First-principles data

palladium silver sulfide (PdAg2S) [Cmcm], (110) surface plane, Ag termination above S, Ag and 2 Pd; r²SCAN; E_surf: 0.59 J m⁻²
niobium vanadium tungsten carbide (Nb2VWC3) [R3m], (11-20) surface plane, 7.7 Å film; HSE06 (remark: doubtful: it includes the strain energy of another functional's geometry); E_surf: 3.07 J m⁻²
intermetallic Pt4Pd5Zn4 [I4/m], (110) surface plane, 6.8 Å film; HSE06 (remark: doubtful: it includes the strain energy of another functional's geometry); E_surf: 1.74 J m⁻²
zirconium iron silicide (Zr2Fe3Si) [P63/mmc], (10-10) surface plane; r²SCAN; E_surf: 2.39 J m⁻²
cubic Laves phase SrPd2 [Fd-3m], (111) surface plane, a half-occupied layer of Pd termination above Sr; r²SCAN; E_surf: 1.02 J m⁻²
Hg2SnS2Br2 [P21/c], (100) surface plane, Br termination above Hg; r2SCAN+rVV10; E_surf: 0.30 J m⁻²
Ag2In2Te3S [C2], (001) surface plane; r2SCAN+rVV10; E_surf: 0.43 J m⁻²
Sr5Ge2N6 [C2/c], (110) surface plane; r²SCAN; E_surf: 0.86 J m⁻²
intermetallic Nb4VGa3 [I4/mcm], (101) surface plane, 6.7 Å film; PBEsol; E_surf: 2.40 J m⁻²
indium gallium nitride (In2GaN3) [P61], (11-21) surface plane; r²SCAN (remark: may be polar); E_surf: 1.84 J m⁻²
Ba2CuHgO4 [P4/mmm], (110) surface; r²SCAN (remark: may be polar); E_surf: 1.11 J m⁻²
PtGe3O8 [P-421m], (101) surface plane; r²SCAN; E_surf: 1.57 J m⁻²